Simulation summary

The (001) surface of NbBr4 (space group C2/m) (ending in 2 Br over Br, from the bulk band edges) was studied in r2SCAN+rVV10, where its surface electron affinity equals 5.41 eV.

Holes in 3R-MoTe2 (space group R3m) was studied in HSE06 + SOC, where its peak thermoelectric power factor per relaxation time at room temperature equals 12 ×10¹⁰ W/(m K² s), its peak thermoelectric power factor per relaxation time at 600 K equals 26 ×10¹⁰ W/(m K² s) and its peak thermoelectric power factor per relaxation time at 900 K equals 46 ×10¹⁰ W/(m K² s).